Calculated properties

Compound  Symmetry  Case  Functional  Shortest Sb–Sb distance [angstrom]
triclinic Ge7SbSSe6Te  P1  close pair  r2SCAN+rVV10  3.099